r2SCAN, for the best-conducting or the mean polarisation predicts that MgRhIn2 in Fm-3m (remark: above a zero of ε1 at 1.97 eV that is too damped to count) has a lowest plasmon energy for the most conductive or the average polarisation of 11.92 eV.